{"compound": "TiMnIr6", "space_group": "P4/mmm", "method": "r2SCAN meta-GGA", "resistivity times mean free path along worst axis [×10⁻¹⁶ Ω m²]": 11.5}
{"compound": "PtCu4Si", "space_group": "C2/m", "method": "r2SCAN meta-GGA", "reflectance (450 nm) [%]": 46, "reflectance (550 nm) [%]": 59, "reflectance (633 nm) [%]": 66, "reflectance (650 nm) [%]": 67}
{"compound": "(0001) Zr5Sn3Si surface", "space_group": "P6_3/mcm", "system": "terminated by Zr2Si over Zr3Sn3 and, on the other side, terminated by Zr3Sn3 over Zr2Si", "method": "r2SCAN meta-GGA", "mean surface energy [J/m²]": 1.73, "mean tensile surface stress averaged over directions [N/m]": 1.0}
{"compound": "Cu2ScSe3", "space_group": "C2/m", "method": "r2SCAN meta-GGA", "resistivity times mean free path along worst axis [×10⁻¹⁶ Ω m²]": 58.2}
{"compound": "Bi(NO3)3", "space_group": "P2_1/c", "method": "r²SCAN with spin–orbit coupling", "r2SCAN gap with the coupling [eV]": 3.52}
{"compound": "TaWV4", "space_group": "Cmmm", "method": "r2SCAN meta-GGA", "lowest optical phonon at the zone centre (negative if imaginary) [cm⁻¹]": 130.0}
{"compound": "Rb2Ni(CO3)2", "space_group": "R-3m", "method": "r²SCAN+U", "nearest neighbours (C–O) [Å]": 1.29, "nearest neighbours (Ni–O) [Å]": 2.10, "nearest neighbours (Rb–O) [Å]": 2.82}
{"compound": "Cs3Ag2SrBr9", "space_group": "P-3m1", "method": "r²SCAN+rVV10", "states at the Fermi level [per eV per atom]": 0.30}
{"compound": "HfNbN", "space_group": "P4/nmm", "method": "HSE06 hybrid DFT", "calculated band gap [eV]": 0.00}
{"compound": "MgZn3O4", "space_group": "Pmn2_1", "system": "O-site vacancy, 2a site (0, 0.17, 0.62), most favorable growth conditions for the defect", "method": "r²SCAN with HSE06 band edges", "remark": "further charges may be stable", "formation energy with Fermi level in mid gap [eV]": 0.60}
{"compound": "Ca2Zn2As3", "space_group": "C2/m", "system": "evaluated at temperature T = 300 K", "method": "r2SCAN meta-GGA", "median free path (heat carriers) [nm]": 20, "median speed (heat carriers) [km/s]": 2.4, "median lifetime (heat carriers) [ps]": 8.3}
{"compound": "Rb3HoTm2S6", "space_group": "C2/m", "method": "r²SCAN+rVV10", "electron density of states mass [m_e]": 1.3, "effective density of conduction states at 300 K [per cm³]": 3.7e+19, "distance to the next conduction band [eV]": 0.53, "hole mass [m_e]": 0.88, "hole density of states mass [m_e]": 1.7, "effective density of valence states at 300 K [per cm³]": 5.7e+19}
{"compound": "(100) BeInAl2SiN5 surface", "space_group": "P2_1", "method": "r2SCAN meta-GGA", "surface energy [J/m2]": 1.85}
{"compound": "Co3Si2", "space_group": "P-6m2", "method": "DFT (PBEsol)", "density of states within about 0.4 eV of the Fermi level [states/eV per atom]": 1.016, "spin polarisation near the Fermi level [%]": -25.84, "largest spin moment on one atom [μB]": 0.526}
{"compound": "Fe2MnSnN", "space_group": "P4/mmm", "method": "PET-OMat-S (machine-learned potential)", "formation energy [eV/atom]": -0.11}
{"compound": "Zr2ZnAl3", "space_group": "P6_3/mmc", "method": "DFT (PBEsol)", "formation energy [eV/atom]": -0.52}
{"compound": "RhZn2Al", "space_group": "I4/mmm", "method": "r2SCAN meta-GGA", "resistivity times mean free path along worst axis [×10⁻¹⁶ Ω m²]": 19.8}
{"compound": "LuCr4Al8", "space_group": "I4/mmm", "method": "r²SCAN with spin–orbit coupling", "magnetic anisotropy constant [MJ/m³]": -0.29, "magnetic anisotropy energy [meV per magnetic atom]": -0.092}
{"compound": "BaPdPt2", "space_group": "R-3m", "method": "r2SCAN meta-GGA", "resistivity times mean free path along worst axis [×10⁻¹⁶ Ω m²]": 78.7}
{"compound": "MgVAs2O7", "space_group": "P2_1/c", "method": "r²SCAN+U", "volume [Å³/atom]": 12.8}
{"compound": "KTlCaCl4", "space_group": "I4mm", "method": "r²SCAN+rVV10", "distance to the next valence band [eV]": 0.15}
{"compound": "Ir4Zn5Ga", "space_group": "C2/m", "method": "r2SCAN meta-GGA", "volume [Å³/atom]": 13.6}
{"compound": "Mg2Sn3O8", "space_group": "P6_3mc", "method": "r2SCAN meta-GGA", "powder d [pm/V]": 0.66, "largest d with pump and harmonic polarised alike [pm/V]": 1.56, "Miller ratio [pm/V]": 0.042}
{"compound": "NaNdO2", "space_group": "R-3m", "system": "at 3 GPa", "method": "DFT (PBEsol)", "density of states within about 0.2 eV of the Fermi level [states/eV per atom]": 1.065, "mean Fermi velocity [10⁵ m/s]": 0.715, "spin polarisation near the Fermi level [%]": 100, "largest spin moment on one atom [μB]": 2.834}